First-principles data

Formula & Space group & Case & Theory & Remark & Result \\
\hline
film of lanthanum oxytelluride (103) on calcium bromide (100) & - & - & r²SCAN+rVV10 with HSE06 band edges & - & valence-band offset (film minus the substrate) 2.79 eV; conduction-band offset (film minus the substrate) -0.482 eV \\
CoYLa₂ & Pnma, No. 62 & - & r2SCAN meta-GGA & - & per-atom electron population of the occupied La(5d) states 2.4; E_F-referenced center of mass of the occupied La 5d partial DOS -1.34 eV; per-atom electron population of the occupied La(4f) states 0.1; E_F-referenced center of mass of the occupied La 4f partial DOS -1.06 eV; per-atom electron population of the occupied Y(4d) states 1.9; E_F-referenced center of mass of the occupied Y 4d partial DOS -1.23 eV \\
Sr5Si2N6 & C2/c & at 600 K & r2SCAN meta-GGA & - & 50% quantile of the κ_L-weighted phonon frequency distribution 81 cm^-1; 90% quantile of the κ_L-weighted phonon frequency distribution 566 cm^-1 \\
Al₃Zr₂Hf₂ & P6/mmm, No. 191 & - & N12 & without LO-TO splitting & highest-frequency Γ mode without LO–TO splitting 394 cm^-1 \\
CuPbAsO₄ & P1̄, No. 2 & - & r²SCAN+U & - & bulk modulus K 31 GPa \\
SnHg₂Rb₂Te₄ & C2/m, No. 12 & tellurium vacancy, most favourable growth environment for this defect, position 4i, (x, y, z) = (0.49, 0, 0.25) & r²SCAN+rVV10 with HSE06 band edges & further charges may be stable & defect formation energy at the valence band maximum (q = +2) 0.21 eV; defect formation energy at the valence band maximum (q = 0) 0.07 eV \\
Al₂Ga₄As₃P₃ & P3m1, No. 156 & - & DFT (PBEsol) & without LO-TO splitting & highest-frequency Γ mode without LO–TO splitting 436 cm^-1 \\
Pm-3m TmIn3(111) on R-3m GeSb2Te4(0001) & - & - & r²SCAN+rVV10 & - & shortest film–substrate distance 3.05 Å \\
AuCuCa₃ & C2/m, No. 12 & - & r2SCAN meta-GGA & - & elastic constant C46 -3.1 GPa \\
Zn₂HgMgSeS₃ & Cm, No. 8 & - & SevenNet-l3i5 (machine-learned potential) & - & speed of sound (shear waves, polycrystal) 2.019 km/s; Θ_D (elastic) 236.1 K \\
BiGa₈As₇ (110) surface & F4̄3m, No. 216 & Ga termination above Ga₂As₄, from the bulk band edges & r2SCAN meta-GGA & - & surface electron affinity χ 4.58 eV \\
MnIrO4 & I41md & - & r²SCAN+U & - & bulk modulus divided by modulus of rigidity 1.98; speed of longitudinal sound waves 6.02 km/s; speed of sound (transverse waves) 3.31 km/s; Debye velocity 3.69 km/s; Debye temperature T_D 507 K; minimal lattice thermal conductivity (k_min) 1.5 W/(m K) \\
MnLuNO & P4/mmm, No. 123 & - & DFT (PBEsol) & not the ground state & minimum optical phonon frequency ω_min at the Γ point (imaginary modes negative) 140.8 cm^-1 \\
ferroelectric orthorhombic HfO₂ & - & aluminum-for-hafnium substitution & DD-RSH-CAM & further charges may be stable & charge-state transition level (1-/1+) referenced to the VBM 2.03 eV; charge-state transition level (1-/1+) under the CBM 5.15 eV \\
BaKHI₂ & P4/nmm, No. 129 & - & r²SCAN+rVV10 & - & energy separation between the two highest valence bands 0.54 eV \\
Bi₂SSeI₂ & Pm, No. 6 & freestanding sheet, thickness of 2 layers & r²SCAN+D3(BJ) & - & cleavage energy 0.21 J/m2 \\